DFT results

Calculations on 4H-Si with GFN1-xTB (tight binding) yield a unit cell volume (8 atoms) of 176.0 Å³. With GGA-PBEsol, we obtain for La2Ru2Si2C [C2/m] a unit cell volume (Z = 2) of 258.3 Å³. Calculations on cubic ScCu₅ intermetallic [F4̄3m] with r2SCAN meta-GGA yield a unit cell volume of 316.4 Å³, a number of formula units Z of 4 and a volume per atom of 13.19 Å³. Calculations on Cu3Au-type Pt₃Zn with r2SCAN meta-GGA yield a unit cell volume of 59.11 Å³ and a number of formula units Z of 1. With r2SCAN+U, we obtain for cubic cadmium zirconium fluoride (CdZrF₆) [Fm3̄m] a unit cell volume (32 atoms) of 606.1 Å³. With r2SCAN meta-GGA, we obtain for TaNb12Rh3 [Pmmm] a conventional cell volume of 278.1 Å³ and a number of atoms in the cell of 16. Calculations on hexagonal potassium radium tin arsenide (K₄Ra₂SnAs₄) [P6₃cm] with r2SCAN+rVV10 yield a unit cell volume of 2371 Å³, a number of atoms in the cell of 66 and a volume per atom of 35.92 Å³. Calculations on trigonal manganese titanium sulfide (Mn₂TiS₆) [P3̄m1] with r2SCAN+rVV10 yield a unit cell volume (Z = 1) of 167.4 Å³ and a volume per atom of 18.60 Å³. With GGA-PBEsol, we obtain for tetragonal barium tin zirconium oxide (BaSnZr₂O₆) [P4/mmm] a unit-cell volume (Z = 1) of 144.1 Å³ and a volume per atom of 14.41 Å³. Calculations on cubic MnGa₄ intermetallic [Im3̄m] with HSE06 hybrid DFT yield a cell volume (10 atoms) of 181.4 Å³. With r2SCAN+rVV10, we obtain for monoclinic Ge [C2/m] a unit cell volume of 2114 Å³ and a number of atoms in the cell of 92. Calculations on trigonal thallium telluride (Tl₂Te) [P3̄m1] with MS2 yield a unit cell volume of 99.07 Å³ and a number of atoms in the cell of 3.